r2SCAN predicts that InKO6Te2 (No. 62) has an electron density of states mass of 2.0 m_e, an effective density of conduction states at 300 K of 7.2e+19 per cm³, a distance to the next conduction band of 0.00 eV, a hole mass of 2.0 m_e, a hole density of states mass of 3.2 m_e and an effective density of valence states at 300 K of 1.5e+20 per cm³. r²SCAN+rVV10 gives amorphous 28.7La2O3–52.9SiO2–18.4Al2O3 (mol%) (remark: a learned potential made the glass) a density of 4.35 g/cm³. r²SCAN+rVV10 predicts that tetragonal FeGa3 (001) covered by cubic ZnGa2O4 (100) has a shortest distance across of 1.86 Å. r2SCAN predicts that AgCaGa2Zn2 (No. 164) has a calculated band gap of 0.0 eV. r²SCAN+D3(BJ) gives Sb5ScSe3Te6 (No. 8) a calculated smallest direct gap of 0.761 eV. r2SCAN gives Al3C3Ho (No. 194) an electrons per atom (filled shells, Ho 5d) of 2.0, an electrons per atom (filled shells, Al 3p) of 1.5, an electrons per atom (filled shells, C 2p) of 3.8 and a band centre from the valence band top (filled shells, C 2p) of -2.97 eV. r2SCAN predicts that MnN3U2 (No. 71) has an electrons per atom (filled shells, Mn 3d) of 5.4, a band centre from the Fermi level (filled shells, Mn 3d) of -2.98 eV, an electrons per atom (filled shells, U 6d) of 1.9, a band centre from the Fermi level (filled shells, U 6d) of -3.95 eV, an electrons per atom (filled shells, U 5f) of 2.8 and a band centre from the Fermi level (filled shells, U 5f) of -1.16 eV. r2SCAN predicts that BaRh2Sn2 (No. 139) has an electrons per atom (filled shells, Ba 5p) of 6.0, a band centre from the Fermi level (filled shells, Ba 5p) of -13.81 eV, an electrons per atom (filled shells, Rh 4d) of 8.5, a band centre from the Fermi level (filled shells, Rh 4d) of -2.53 eV, an electrons per atom (filled shells, Sn 5s) of 1.5 and a band centre from the Fermi level (filled shells, Sn 5s) of -7.75 eV. SevenNet-0 (machine-learned potential) gives B2La2N2NiRh (No. 115) a lowest optical phonon at the zone centre (negative if imaginary) of 81.06 cm⁻¹. SCAN+rVV10 predicts that B2Mn2Si (No. 65) (-0.8% biaxial strain in the (001) plane) has a volume of 8 Å³ per atom. r²SCAN+D3(BJ) predicts that C7H4NiO2S7 (No. 15) (at 1 GPa) (remark: without LO-TO splitting) has a top optical phonon of 3146 cm⁻¹. r2SCAN gives B6Fe3Tb4(001) surface (No. 12) (a half layer of Fe termination above 2 Tb) a tensile surface stress averaged over directions of 0.6 N/m. r2SCAN gives AlBe2F7 (No. 148) a calculated band gap of 9.1 eV. r2SCAN gives BK3O13Sb4 (No. 2) a mean Bader basin volume (K) of 20.4 Å³, a mean Bader basin volume (Sb) of 9.0 Å³, a mean Bader basin volume (B) of 1.5 Å³ and a mean Bader basin volume (O) of 15.2 Å³. r2SCAN predicts that NdMnSbO (P4/nmm) (at 300 K) has a lattice thermal conductivity within one 100 nm grain (a) of 5.4 W/(m K), a lattice thermal conductivity within one 100 nm grain (b) of 5.4 W/(m K) and a lattice thermal conductivity within one 100 nm grain (c) of 1.6 W/(m K). r2SCAN gives Am3CrN5 (No. 140) a nearest neighbours (Cr–N) of 1.74 Å and a nearest neighbours (Am–N) of 2.33 Å. r2SCAN gives Mg2Sb (P4/nmm) a plasma frequency of 5.37 eV, a rms Fermi velocity of 8.47 ×10⁵ m/s, a resistivity times mean free path of 15.4 ×10⁻¹⁶ Ω m², a lowest plasma frequency of 3.87 eV, a highest plasma frequency of 5.98 eV and a resistivity times mean free path along best axis of 12.9 ×10⁻¹⁶ Ω m². r²SCAN+rVV10 and r²SCAN predicts that SSeSn2 (No. 26) (remark: signs depend on the cell's orientation) has a piezoelectric strain coefficient (d15) of -3.0 pC/N, a piezoelectric strain coefficient (d24) of 2.6 pC/N, a piezoelectric strain coefficient (d31) of -1.6 pC/N, a piezoelectric strain coefficient (d32) of 13.1 pC/N and a piezoelectric strain coefficient (d33) of -16.0 pC/N. r²SCAN+rVV10 gives Cd2HgTe3 (No. 9) a highest phonon frequency of 161 cm-1, a highest longitudinal phonon frequency at gamma of 161 cm-1, a mean phonon frequency of 95 cm-1, a Debye temperature of the mean phonon frequency of 183 K, a widest phonon gap of 9 cm-1 and a zero point energy of 17.7 meV/atom. r²SCAN with spin–orbit coupling gives MoS4W (No. 164) (remark: The undoped crystal's own electrons and holes change the coefficient by 10 μV/K or more up to 10¹⁸ per cm³ at 900 K, and the second set's often at heavier doping and lower temperature too. Those values hang on the gap, and on giving electrons and holes the same relaxation time. r2SCAN usually makes a gap too narrow. HSE06 gives these bands a gap of 1.33 eV) a undoped Seebeck coefficient with scattering by density of states (600 K) of 632 μV/K and a undoped Seebeck coefficient with scattering by density of states (900 K) of 459 μV/K. r2SCAN predicts that Al7Au3Sm (No. 167) has a mean Bader charge (Sm) of 1.55 e, a mean Bader charge (Au) of -3.60 e and a mean Bader charge (Al) of 1.32 e. LDA predicts that Al2O6SnSr (No. 148) has an energy of formation of -3.0 eV per atom. r2SCAN gives the Cu 2p core level of beta-brass (CuZn) (reference: copper, in space group 225) a binding energy from the Fermi level of 933.37 eV, a binding energy shift of 0.67 eV, an initial state part of the shift of 0.46 eV and a screening part of the shift of 0.20 eV. LDA gives I6TiV (No. 162) (remark: not the ground state) a density of states within about 0.2 eV of the Fermi level of 0.833 states/eV per atom, a spin polarisation near the Fermi level of 70.00 % and a largest spin moment on one atom of 2.028 μB.